Crystal  Space group  Case  Method  Remark  Result
rhombohedral F6 Ni1 Sc1  No. 148  external pressure of 3 GPa  DFT (PBEsol)  doubtful  cell volume per atom 11.5 Å³/atom
Ba2AcPaAs4  P2/m  -  DFT (r2SCAN)  -  electronic band gap at the r2SCAN level without SOC 0.38 eV
Sr2PdO3  Immm  -  r2SCAN+rVV10, averaged at 300 K  -  average effective mass of holes 1.73 m_0
CoPt3Te8  C2/m  -  r2SCAN+rVV10  metallic, and in good metals electrons carry most of the heat  bulk/shear modulus ratio 1.53; speed of longitudinal sound waves 3.28 km/s; sound velocity v_T (shear mode) 1.93 km/s; average sound velocity 2.14 km/s; Debye temp. 220 K; glass limit of κ_lat 0.47 W/m-K
monoclinic Ge1 Ni2 V1  No. 11  -  DFT (r2SCAN)  -  distance between the nearest nickel and germanium atoms 2.33 Å; distance between the nearest vanadium and germanium atoms 2.53 Å
monoclinic K2Te2O5 (potassium ditellurite)  No. 14  -  DFT (r2SCAN)  -  strongest IR peak position 626 cm-1; IR intensity of the most intense mode 812 km/mol; summed IR intensity ΣI_IR 5086 km/mol; maximum polar-mode LO frequency ω_LO 787 cm-1
monoclinic Ba1 In2 O14 P4  No. 15  (010) surface plane, top layer half a plane of O, then half a plane of Ba, 2 P, half a plane of O and 2 O  DFT (r2SCAN)  -  offset of occupied surface levels above the VB edge 0.66 eV; energy of the lowest unoccupied surface state below the CBM 0.79 eV; tensile surface stress τ averaged over in-plane directions 1.0 N/m
Rb3KCu4O4  Imm2  -  HSE12s  -  maximum zone-centre phonon frequency ω_max of the modelled cell 630.7 cm-1; KCuO–RbCuO mixing energy (Cmcm endmembers as reference) 3.687 meV/atom
tetragonal Cr2 Ni9 Rh1  No. 123  -  DFT (r2SCAN)  -  magnetic moment 1.05 μB/atom
hexagonal Pt2 Sn1 Tm1  No. 194  -  DFT (r2SCAN)  -  density of states at the Fermi level 0.41 per eV per atom
C8H4BrNO3  Pna21  -  r2SCAN+rVV10  -  cell volume per atom 11.0 Å³/atom
triclinic Am1 Cu1 O8 W2  No. 2  -  DFT (r2SCAN)  -  average volume of copper atoms by Bader partitioning 13.8 Å3; average volume of americium atoms by Bader partitioning 17.2 Å3; average volume of tungsten atoms by Bader partitioning 9.3 Å3; average volume of oxygen atoms by Bader partitioning 13.5 Å3
triclinic Bi1 Cu1 Li1 O3  No. 2  -  DFT (r2SCAN)  -  electron effective mass m_e* at 2° from a 1.7 m_0; electron m* at 8° relative to [01−1] 11 m_0; electron m* at 7° relative to [011] 42 m_0
BaAl5  P6/mmm  -  PET-OMat-S (machine-learned potential)  -  cell volume per atom 23.3 Å³/atom
Co2Zn2GaSn  Amm2  -  DFT (r2SCAN)  -  density of states within about 0.2 eV of the Fermi energy 0.503 states/eV per atom
trigonal Al1 Ca1 H1 Si1  No. 156  -  DFT (r2SCAN)  -  zz component of the Ca electric-field-gradient tensor in its principal axis system 1.07 ×10²¹ V/m²; η of the EFG at Ca 0.00; abs(C_Q) for Ca 1.06 MHz; highest-frequency Ca NQR line 0.227 MHz; zz component of the Al electric-field-gradient tensor in its principal axis system 2.03 ×10²¹ V/m²; η of the EFG at Al 0.00
triclinic Al4 As2 Ga1 Sb3  No. 1  V_Sb (q = 0) (next to 4 Al), periodic cell with 40 atoms  B3LYP  -  computed widest DOS gap near the Fermi level E_F 0.863 eV; computed energy gap between occupied and unoccupied states 0.863 eV; net spin magnetic moment per cell 1 Bohr magnetons; highest spin magnetic moment among all atomic sites 0.145 Bohr magnetons
rhombohedral C3 Mo2 Ta2  No. 160  -  hybrid DFT (HSE06)  -  computed band gap 0.00 eV
tetragonal Ag1 Al3 Sb2 Te2  No. 115  carriers: holes  a thermal average over PBEsol's bands (fitted to HSE06's, with spin-orbit coupling)  -  valence-band conductivity effective mass based on HSE06 bands 0.479 m_0
triclinic Ga1 La1 S5 Sr2  No. 2  -  DFT (r2SCAN)  -  magnetic moment 0.00 μB/atom
cubic Ag1 Ga1 Pd1 Sc1  No. 216  -  DFT (r2SCAN)  -  density of states at the Fermi level 0.48 per eV per atom
petedunnite (CaZnSi2O6)  C2/c  at 600 K  DFT (r2SCAN)  -  cutoff frequency for 50% of the phonon heat transport 95 cm-1; cutoff frequency for 90% of the phonon heat transport 497 cm-1
orthorhombic Al1 Sc2 Si1  No. 51  fixed Sc2GaAl cell  DFT (LDA)  -  computed band gap 0.00 eV
Ba2AgSn2  C2/m  -  DFT (r2SCAN)  -  DOS at E_F with SOC 0.63 per eV per atom
orthorhombic Mn1 Si2 Ti8  No. 71  -  DFT (r2SCAN)  -  max. atomic-sphere spin moment m_s 0.74 Bohr magnetons
orthorhombic La4 S1 Se2 Sn1  No. 74  -  r2SCAN+rVV10  -  ρλ figure of merit along the worst transport axis 32.6 ×10⁻¹⁶ Ω m²
monoclinic Pt1 S4 Se2 Sn2  No. 12  -0.5% isotropic strain within the (100) plane  rev-vdW-DF2  -  strain-induced change in total energy 0.248 meV/atom; mean in-plane stress (negative in compression) -0.345 GPa
(SbxIn1−x)2S3 (x = 0.625)  No. 62  randomly substituted solid solution  r2SCAN+rVV10  The cell didn't keep the structure that is given, since its atoms moved up to 1.2 Å from their sites, so its values are those of a distorted form  mixing enthalpy ΔH_mix -0.4 meV/atom; regular-solution interaction parameter -0.005 eV per shared site; D_calc 4.58 g/cm3; V/V_Vegard − 1 -3.4 %
delafossite silver nickelate  No. 166  -  r2SCAN+U  has imaginary modes; without LO-TO splitting  maximum zone-center phonon frequency (no LO-TO splitting) 584 cm-1
monoclinic Ca9 N18 Sn4 Zr5  No. 12  -  TASK  -  computed E_g,dir^TASK − E_g,fund^TASK 0.07 eV
orthorhombic Ag1 In2 Mg4  No. 65  -  DFT (r2SCAN)  -  44 component of the elastic stiffness tensor in Voigt notation 26.2 GPa; 55 component of the elastic stiffness tensor in Voigt notation 24.3 GPa; 66 component of the elastic stiffness tensor in Voigt notation 32.9 GPa
trigonal K2 O8 Rb1 Tb1 V2  No. 164  (0001) surface plane  band alignment in G0W0 (on r2SCAN's bands)  4f levels left out  E_vac − E_VBM (G0W0, lowest-energy surface) 7.57 eV; electron affinity χ of the lowest-energy surface from G_0W_0 1.56 eV